Computed values

* tetragonal Sc5Co2Au intermetallic (space group I4/mcm): r²SCAN states at Fermi level with spin-orbit coupling 0.64 per eV per atom
* orthorhombic PdCu4Ag intermetallic (space group Cmmm): r²SCAN interband ε2 (3 eV) 7.9, interband ε2 (5 eV) 5.5
* triclinic barium cobalt platinum oxide (BaCoPtO4) (space group P-1): r2SCAN+U (remark: the magnetic order is undecided) largest atomic moment 2.61 μB, magnetisation 0.18 T, lead of parallel spins over the best other order -18 meV per magnetic atom
* Ru9Al3B8 (space group P-62m): r²SCAN shear modulus 139 GPa, Young's modulus 358 GPa, Poisson ratio 0.29, density 8.51 g/cm³, hydrostatic bulk modulus 286 GPa, universal anisotropy index 0.16
* orthorhombic lithium silver vanadium sulfide (LiAg2VS4) (space group Pmn21): HSE calculated least direct gap 1.91 eV
* half-Heusler ScAuSn (space group F-43m), conduction-band electrons: HSE06 + SOC Seebeck coefficient at 600 K (doping 1e+18 per cm³) -39 μV/K, Seebeck coefficient at 600 K (doping 1e+19 per cm³) -114 μV/K, Seebeck coefficient at 600 K (doping 1e+20 per cm³) -216 μV/K, Seebeck coefficient at 600 K (doping 1e+21 per cm³) -76 μV/K
* tetragonal lanthanum osmium boride (LaOs4B4) (space group P42/n), (100) surface: r²SCAN surface energy 2.4 J/m²
* monoclinic Cu3GeO4 (space group C2/c), temperature: 300: Boltzmann equation in PET-OMat, on a structure that the potential relaxed and DFT didn't mean lattice thermal conductivity at 300 K by the Boltzmann equation in a learned potential 1.72 W/(m K), lattice thermal conductivity in its best direction at 300 K by the Boltzmann equation in a learned potential 2.34 W/(m K), lattice thermal conductivity in its worst direction at 300 K by the Boltzmann equation in a learned potential 1.23 W/(m K), ratio of the best direction's lattice thermal conductivity to the worst's at 300 K by the Boltzmann equation in a learned potential 1.89, mean lattice thermal conductivity with one isotope of each element at 300 K by the Boltzmann equation in a learned potential 1.72 W/(m K), mean width of the phonons, as a share of their frequency, at 300 K by the Boltzmann equation in a learned potential 5.35 %
* RbUBS4 (space group P21/m): r²SCAN site moments (U) 1.92 μB
* Sr2Bi3 (space group Pnna), electrons: HSE06 + SOC highest power factor over relaxation time (300 K) 0.54 ×10¹⁰ W/(m K² s), highest power factor over relaxation time (600 K) 1.6 ×10¹⁰ W/(m K² s), highest power factor over relaxation time (900 K) 2.7 ×10¹⁰ W/(m K² s)
* amorphous Bi–Al–Nb–O (22.5 at.% Bi, 13.2 at.% Al, 3.1 at.% Nb and 61.2 at.% O): r2SCAN with HSE06's shift (remark: a learned potential made the glass) calculated Tauc gap 3.572 eV, refractive index at 633 nm 2.197
* perovskite bismuth indate (space group Pna21), Sn-for-Bi substitution (Sn_{Bi}): DD-RSH-CAM transition level above valence band (+1/-1) 2.68 eV, transition level below conduction band (+1/-1) 2.12 eV